{"compound": "KAg2InCl6", "space_group": "R3, rhombohedral", "method": "r2SCAN+rVV10", "average QTAIM atomic volume of K [Å³]": 20.5, "average QTAIM atomic volume of Ag [Å³]": 20.0, "average QTAIM atomic volume of In [Å³]": 13.7, "average QTAIM atomic volume of Cl [Å³]": 29.9}
{"compound": "Mg2PdSn", "space_group": "Pmmn, orthorhombic", "method": "r²SCAN", "average QTAIM atomic volume of Mg [Å³]": 6.3, "average QTAIM atomic volume of Pd [Å³]": 29.5, "average QTAIM atomic volume of Sn [Å³]": 32.5}
{"compound": "Ba2Cu4SnGe3", "space_group": "P-4m2, tetragonal", "method": "r²SCAN", "average QTAIM atomic volume of Ba [Å³]": 24.7, "average QTAIM atomic volume of Cu [Å³]": 16.6, "average QTAIM atomic volume of Sn [Å³]": 24.2, "average QTAIM atomic volume of Ge [Å³]": 22.5}
{"compound": "Ag2Bi", "space_group": "Fd-3m, cubic", "method": "r²SCAN", "average QTAIM atomic volume of Ag [Å³]": 19.0, "average QTAIM atomic volume of Bi [Å³]": 27.1}
{"compound": "Sc6C2NS3", "space_group": "C2/m, monoclinic", "method": "r²SCAN", "average QTAIM atomic volume of Sc [Å³]": 9.7, "average QTAIM atomic volume of C [Å³]": 17.8, "average QTAIM atomic volume of N [Å³]": 16.0, "average QTAIM atomic volume of S [Å³]": 22.9}
{"compound": "Ba6Zn6ZrS14", "space_group": "I4/mcm, tetragonal", "method": "r2SCAN+rVV10", "average QTAIM atomic volume of Ba [Å³]": 26.6, "average QTAIM atomic volume of Zn [Å³]": 12.3, "average QTAIM atomic volume of Zr [Å³]": 12.2, "average QTAIM atomic volume of S [Å³]": 29.1}
{"compound": "Ba3Au4Ge4", "space_group": "Immm, orthorhombic", "method": "r²SCAN", "average QTAIM atomic volume of Ba [Å³]": 26.6, "average QTAIM atomic volume of Au [Å³]": 27.5, "average QTAIM atomic volume of Ge [Å³]": 23.1}
{"compound": "Rh4Al", "space_group": "I4/m, tetragonal", "method": "r²SCAN", "average QTAIM atomic volume of Rh [Å³]": 15.7, "average QTAIM atomic volume of Al [Å³]": 5.6}
{"compound": "C10H9BrN4S", "space_group": "P-1, triclinic", "method": "r2SCAN+rVV10", "average QTAIM atomic volume of C [Å³]": 9.8, "average QTAIM atomic volume of H [Å³]": 6.0, "average QTAIM atomic volume of N [Å³]": 13.1, "average QTAIM atomic volume of S [Å³]": 30.5, "average QTAIM atomic volume of Br [Å³]": 35.5}
{"compound": "MnNi3Ga", "space_group": "C2/c, monoclinic", "method": "r²SCAN", "average QTAIM atomic volume of Mn [Å³]": 10.4, "average QTAIM atomic volume of Ni [Å³]": 11.9, "average QTAIM atomic volume of Ga [Å³]": 11.9}
{"compound": "Au5SnSi", "space_group": "P4/mmm, tetragonal", "method": "r²SCAN", "average QTAIM atomic volume of Au [Å³]": 20.2, "average QTAIM atomic volume of Sn [Å³]": 17.8, "average QTAIM atomic volume of Si [Å³]": 10.8}
{"compound": "bismuth-IV", "method": "r2SCAN+rVV10", "average QTAIM atomic volume of Bi [Å³]": 31.7}
{"compound": "Y2MnCo", "space_group": "R3m, rhombohedral", "method": "r2SCAN+rVV10", "average QTAIM atomic volume of Y [Å³]": 24.8, "average QTAIM atomic volume of Mn [Å³]": 20.8, "average QTAIM atomic volume of Co [Å³]": 22.6}
{"compound": "Mg2AuGe", "space_group": "Pmmn, orthorhombic", "method": "r²SCAN", "average QTAIM atomic volume of Mg [Å³]": 6.0, "average QTAIM atomic volume of Au [Å³]": 31.8, "average QTAIM atomic volume of Ge [Å³]": 28.2}
{"compound": "Y2FeSi4", "space_group": "Amm2, orthorhombic", "method": "r²SCAN", "average QTAIM atomic volume of Y [Å³]": 15.0, "average QTAIM atomic volume of Fe [Å³]": 14.5, "average QTAIM atomic volume of Si [Å³]": 20.6}
{"compound": "La2MgPd4Sb3", "space_group": "P-4m2", "method": "r²SCAN", "average QTAIM atomic volume of La [Å³]": 23.4, "average QTAIM atomic volume of Mg [Å³]": 6.9, "average QTAIM atomic volume of Pd [Å³]": 23.5, "average QTAIM atomic volume of Sb [Å³]": 25.3}
{"compound": "SrLa2Mn3O9", "space_group": "P-3c1, trigonal", "method": "r2SCAN+U", "average QTAIM atomic volume of Sr [Å³]": 15.3, "average QTAIM atomic volume of La [Å³]": 17.3, "average QTAIM atomic volume of Mn [Å³]": 7.0, "average QTAIM atomic volume of O [Å³]": 11.6}
{"compound": "LaMoBO6", "space_group": "P2_1, monoclinic", "method": "r²SCAN", "average QTAIM atomic volume of La [Å³]": 17.7, "average QTAIM atomic volume of Mo [Å³]": 10.1, "average QTAIM atomic volume of B [Å³]": 1.4, "average QTAIM atomic volume of O [Å³]": 14.4}
{"compound": "Mg2InWO6", "space_group": "P1, triclinic", "method": "r2SCAN+U", "average QTAIM atomic volume of Mg [Å³]": 4.7, "average QTAIM atomic volume of In [Å³]": 11.8, "average QTAIM atomic volume of W [Å³]": 9.9, "average QTAIM atomic volume of O [Å³]": 13.4}
{"compound": "Rh2CdIn", "space_group": "Fm-3m", "method": "r²SCAN", "average QTAIM atomic volume of Rh [Å³]": 17.7, "average QTAIM atomic volume of Cd [Å³]": 14.7, "average QTAIM atomic volume of In [Å³]": 15.0}
{"compound": "WMoCr", "space_group": "P3m1, trigonal", "method": "r²SCAN", "average QTAIM atomic volume of W [Å³]": 16.9, "average QTAIM atomic volume of Mo [Å³]": 15.1, "average QTAIM atomic volume of Cr [Å³]": 11.1}
{"compound": "SrYGa3O7", "space_group": "Cmm2, orthorhombic", "method": "r²SCAN", "average QTAIM atomic volume of Sr [Å³]": 17.4, "average QTAIM atomic volume of Y [Å³]": 13.2, "average QTAIM atomic volume of Ga [Å³]": 8.8, "average QTAIM atomic volume of O [Å³]": 15.4}
{"compound": "Rb3TbEr2S6", "space_group": "C2/m, monoclinic", "method": "r2SCAN+rVV10", "average QTAIM atomic volume of Rb [Å³]": 26.9, "average QTAIM atomic volume of Tb [Å³]": 16.2, "average QTAIM atomic volume of Er [Å³]": 15.0, "average QTAIM atomic volume of S [Å³]": 32.0}
{"compound": "MgHf", "space_group": "R-3m, rhombohedral", "method": "r²SCAN", "average QTAIM atomic volume of Mg [Å³]": 16.7, "average QTAIM atomic volume of Hf [Å³]": 28.9}